Y4FeGa12 [#229] | DFT (r2SCAN) | largest local magnetic moment (spin contribution): 2.417 Bohr magnetons
Mn2OF3 [#63] | hybrid DFT (HSE06) | largest sphere-integrated Mn moment magnitude: 4.09 Bohr magnetons
CaAcMg2 [#225] | DFT (r2SCAN) | Ca 3d partial density of states at the Fermi level per eV per Ca atom: 0.55 | Ac 6d partial density of states at the Fermi level per eV per Ac atom: 1.69 | Ac 5f partial density of states at the Fermi level per eV per Ac atom: 0.34
NaInSi2O6 [C2/c], electrons | HSE06+SOC | Seebeck coefficient S at T = 600 K and doping concentration 1e+18 cm⁻³: -476 μV/K | Seebeck coefficient S at T = 600 K and doping concentration 1e+19 cm⁻³: -281 μV/K | Seebeck coefficient S at T = 600 K and doping concentration 1e+20 cm⁻³: -112 μV/K
film of La on AlP(001) | r2SCAN with HSE06 band edges (remark: this method failed a lab check: a barrier's change between two contacts on one III–V crystal; this method failed a lab check: a barrier's change between two nitrides or other such compounds on Si or Ge) | barrier height ΦBn: 0.01 eV | barrier height ΦBp: 2.25 eV
Hf5Ti [P-62m] | DFT (r2SCAN) | density of states at the Fermi level with spin-orbit coupling: 0.70 per eV per atom | cohesive energy with SOC: 5.77 eV atom⁻¹
K3I2Br [#164] | r2SCAN+SOC | energy separation of the spin-split valence bands: 0.00 meV | VB spin-splitting coefficient α: 0.00 eV Å | spin splitting of the conduction band: 0.00 meV | spin-splitting parameter α of the conduction band: 0.00 eV Å
Nb3AlN2 [P63/mmc] | DFT (PBEsol) | formation energy per atom: -0.91 eV atom⁻¹
BaMn(SeO4)2 [#148] | r2SCAN+U | rms displacement of O along c at 298 K: 0.127 Å | square root of the mean-square displacement (MSD) of O along an axis normal to c at 298 K: 0.111 Å
orthorhombic zinc monoantimonide(001) surface, top layer Zn, then Sb, from the bulk band edges | DFT (r2SCAN) | valence band maximum below the vacuum level: 4.40 eV
TiNb4S8 [#160] | DFT (r2SCAN) | V/N: 18.0 Å³/atom
CrRu2Rh6 [#12], +1.2% biaxial strain parallel to (001) | PBEsol+DMFT | largest local d moment surviving at long times in the paramagnet: 0.500 Bohr magnetons | largest instantaneous d-electron local moment: 2.181 Bohr magnetons | quasiparticle mass enhancement: 1.256
CeS2Cl5 [P1] | r2SCAN+rVV10 | me* (22° from [100]): 1.5 mₑ | conduction-band effective mass at 4° from [10−1]: 2.1 mₑ | electron effective mass m* along a direction tilted 3° from the reciprocal axis b*: 20 mₑ
CaPdZnGa [#160] | DFT (PBEsol) | ⟨ρλ⟩ (orientational average): 11.60 10⁻¹⁶ Ω m² | resistivity–mean free path product in the basal plane: 9.382 10⁻¹⁶ Ω m² | c-axis resistivity–mean free path product: 21.95 10⁻¹⁶ Ω m² | Poisson's ratio νH in the Hill approximation: 0.298 | speed of sound (longitudinal, polycrystalline): 4.128 km s⁻¹ | aggregate shear-wave velocity VS: 2.212 km s⁻¹
ScZrPtZn [#47] | DFT (r2SCAN) | EFG Vzz (Sc): -2.92 ×10²¹ V/m² | (Vxx − Vyy)/Vzz at the Sc site: 0.14 | modulus of the scandium nuclear quadrupole coupling e²Qq/h: 15.5 MHz | highest nuclear quadrupole resonance frequency of scandium: 3.32 MHz | EFG Vzz (Zr): 6.21 ×10²¹ V/m² | (Vxx − Vyy)/Vzz at the Zr site: 0.10
YbPt3Ga2 [#191] | DFT (r2SCAN) | Yb 5d orbital occupancy per atom: 1.7 | mean energy of the filled ytterbium 5d states measured from the Fermi level: -4.21 eV | Yb 4f orbital occupancy per atom: 13.8 | mean energy of the filled ytterbium 4f states measured from the Fermi level: -0.31 eV | Pt 5d orbital occupancy per atom: 9.0 | mean energy of the filled platinum 5d states measured from the Fermi level: -3.83 eV
amorphous 64.5HfO2–9.3Sc2O3–16.4ZrO2–9.8SiO2 (mol%) | r2SCAN+rVV10 (remark: a learned potential made the glass; this method failed its lab check; its conductivities tend to be low) | harmonic Allen-Feldman heat conductivity at 300 K: 0.830 W m⁻¹ K⁻¹ | thermal diffusivity κ/(ρc) at 300 K: 0.335 mm²/s
C5H7NO [#14] | r2SCAN+rVV10 shifted to the HSE06 gap | direct-transition absorption onset at α = 1 × 10⁴ cm⁻¹: 4.41 eV | calculated onset energy in excess of the band gap Eg: 0.04 eV | direct-transition absorption onset at α = 10 × 10⁴ cm⁻¹: 4.56 eV | α_direct at λ = 589 nm: 0.00 per μm | theoretical maximum power conversion efficiency of a 0.5 μm thick solar cell from direct absorption: 0.0 %
Pd3Ni3Ag2AuSn6 [R3] | vdW-DF2 (remark: doubtful: it includes the strain energy of another functional's geometry) | formation energy per atom: 0.08 eV atom⁻¹
Al6PAs5 [#21] | DFT (PBEsol) | formation energy per atom: -0.46 eV atom⁻¹
Ti3Rh6In2Sn [Immm] | hybrid DFT (HSE06) | DOS near EF (about ±0.4 eV): 0.279 states/eV per atom
BiMnO4 [Cmcm] | r2SCAN+U | net spin moment: 0.00 μB/atom
Ca2Au3Sn [Fmmm] | DFT (r2SCAN) | CIELAB lightness L*: 76 | color coordinate a*: 9 | color parameter b*: 3 | chroma C*: 10
Ti2Fe5SiB2 [#127] | DFT (r2SCAN) | B 2p orbital occupancy per atom: 2.7 | mean energy of the filled boron 2p states measured from the Fermi level: -4.17 eV
CuGa2PS2 [#119], uniaxial strain ∥ [001]: +4.5% | DFT-LDA | calculated bandgap: 0.41 eV
Ca2HfNbAs4 [#10] | DFT (r2SCAN) | free-carrier plasma frequency: 3.26 eV | root mean square (RMS) electron velocity on the Fermi surface: 4.90 ×10⁵ m/s | λ × ρ0: 23.6 ×10⁻¹⁶ Ω m² | smallest intraband plasma frequency: 2.11 eV | largest intraband plasma frequency: 3.89 eV | resistivity scaling figure of merit ρλ for the best axis: 17.3 ×10⁻¹⁶ Ω m²
Mo5Mn [#123] | DFT (r2SCAN) | net spin moment: 0.33 μB/atom
SrCoRuO5 [P21/c] | DFT (r2SCAN) | net spin moment: 0.00 μB/atom
P63/mmc Lu(0001) on P63/mmc Zr2N2S(0001) | r2SCAN+rVV10 (remark: this method failed a lab check: work of separation) | work of separation (WoS): 3.70 J m-2
Li3Ni4SbO8 [#12] | r2SCAN+U shifted to the HSE06 gap | direct-transition absorption onset at α = 1 × 10⁴ cm⁻¹: 4.42 eV | calculated onset energy in excess of the band gap Eg: 1.12 eV | direct-transition absorption onset at α = 10 × 10⁴ cm⁻¹: 4.79 eV | α_direct at λ = 589 nm: 0.00 per μm | theoretical maximum power conversion efficiency of a 0.5 μm thick solar cell from direct absorption: 0.0 %
rutile GeO2 [P42/mnm] | PET-OMAD-S (machine-learned potential) | bulk modulus B: 228 GPa [expt.: bulk modulus = 250 GPa (rutile type)]
Rb2Nb3Cl9 [#12], T/K = 300 | r2SCAN+rVV10 | third- to second-order force ratio F3/F2 in percent at classical thermal displacements: 18 | 100 × τ_4ph⁻¹/τ_total⁻¹ for heat-carrying modes: 14 | coherence contribution to lattice thermal conductivity in percent: 28